DFT results

With PET-OMat-S (machine-learned potential), we obtain for NiAu (No. 129) a unit-cell volume (4 atoms) of 57.32 Å³.
With PET-MAD-S 1.6 (machine-learned potential), we obtain for Ni₃AgAu₂In₆ (No. 148) a unit cell volume (hexagonal axes, 36 atoms) of 710.6 Å³.
Calculations on CaLaSe₂ (No. 123) with PBEsol+SOC yield a unit cell volume (4 atoms) of 105.7 Å³.
With PBE, we obtain for LaCu₂O₄ (No. 88) a unit cell volume (28 atoms) of 346.1 Å³.
Calculations on UHfZr2N4 (R3m) with r2SCAN yield a cell volume V (hexagonal axes, 24 atoms) of 301.4 Å³.
With r2SCAN, we obtain for Sc₂Pd₃Cu (No. 164) a cell volume (12 atoms) of 193.9 Å³.
Calculations on GeV₃C₃Sn (No. 38) with PET-MAD-S 1.6 (machine-learned potential) yield a conventional cell volume of 236.8 Å³, a number of atoms in the cell of 16 and a volume per atom of 14.80 Å³.
Calculations on Rb₃AgO₂ (No. 72) with vdW-DF-cx yield a unit-cell volume of 564.0 Å³ and a number of formula units Z of 4.